DFT results

CuInPtSc [#216] was studied in HSE12, where its unit cell volume (Z = 4) equals 272.6 Å³.
(PCl3)(P4O9) [R3] was studied in r²SCAN+D4, where its unit cell volume (hexagonal axes) equals 996.0 Å³, its number of formula units Z equals 3 and its volume per atom equals 19.53 Å³.
Ba3CaTa2O9 [P-3m1] was studied in PBEsol, where its cell volume equals 216.9 Å³, its number of atoms in the cell equals 15 and its volume per atom equals 14.46 Å³.
BiIr2SbZr2 [#115] was studied in PET-OMAD-S (machine-learned potential), where its unit-cell volume (Z = 1) equals 127.9 Å³ and its volume per atom equals 21.31 Å³.
Within optB86b-vdW, orthorhombic ZnSb [Pbca] is found to have a unit-cell volume of 393.3 Å³, a number of atoms in the cell of 16 and a volume per atom of 24.58 Å³.
ε-H2Zr was studied in PET-OMAD-S (machine-learned potential), where its unit cell volume equals 53.58 Å³, its number of atoms in the cell equals 6 and its volume per atom equals 8.929 Å³.
HfN7Ti4V2 [#160] was studied in PBEsol, where its unit cell volume (hexagonal axes) equals 392.8 Å³ and its number of formula units Z equals 3.
Ba4GeP4 [#218] was studied in r²SCAN+rVV10, where its unit-cell volume equals 2246 Å³ and its number of atoms in the cell equals 72.
B33 HfNi [Cmcm] was studied in PBEsol, where its cell volume (8 atoms) equals 125.0 Å³.
Within PBEsol, AlAsGa3P3 [#160] is found to have a cell volume (hexagonal axes) of 499.4 Å³, a number of atoms in the cell of 24 and a volume per atom of 20.81 Å³.
HfLuO6Ta [#102] was studied in MACE-MPA-0+D3(BJ) (machine-learned potential), where its volume of the unit cell (Z = 2) equals 228.1 Å³.
AlAs3GaIn [#44] was studied in PBEsol, where its volume of the unit cell equals 294.1 Å³ and its number of atoms in the cell equals 12.
MgGaSn [I4mm] was studied in r2SCAN, where its cell volume equals 130.4 Å³, its number of atoms in the cell equals 6 and its volume per atom equals 21.74 Å³.
Within r2SCAN, CdZn12 [I4/mmm] is found to have a unit-cell volume of 398.1 Å³ and a number of atoms in the cell of 26.
Within r²SCAN+D3, Mg(OH)2·H2O [#9] is found to have a volume of the unit cell of 227.8 Å³, a number of formula units Z of 4 and a volume per atom of 7.120 Å³.
Within GFN1-xTB (tight binding), IrPt7 [Fm-3m] is found to have a conventional cell volume (Z = 4) of 548.4 Å³.
Pd5P2 [C2/c] was studied in r2SCAN, where its volume of the unit cell equals 416.9 Å³, its number of formula units Z equals 4 and its volume per atom equals 14.89 Å³.
Within r²SCAN+rVV10, ordered InAs0.75P0.25 [#215] is found to have a cell volume (8 atoms) of 219.6 Å³.
Within r2SCAN, CLuRh3 [#221] is found to have a volume of the conventional unit cell (5 atoms) of 69.85 Å³.
Within r2SCAN, Hf2N3Y2 [#12] is found to have a unit-cell volume of 212.0 Å³, a number of atoms in the cell of 14 and a volume per atom of 15.14 Å³.
Within r2SCAN, FeGaMn4 [#12] (remark: doubtful) is found to have a volume of the conventional unit cell of 169.4 Å³ and a number of formula units Z of 2.
thortveitite-type Mn2O7V2 was studied in PBE, where its unit cell volume equals 277.2 Å³ and its number of atoms in the cell equals 22.
Within PBEsol, Co2La3LuSn5 [#8] is found to have a cell volume V (Z = 2) of 533.3 Å³ and a volume per atom of 24.24 Å³.
GeNi16P5 [#2] was studied in r2SCAN, where its unit-cell volume (22 atoms) equals 235.2 Å³.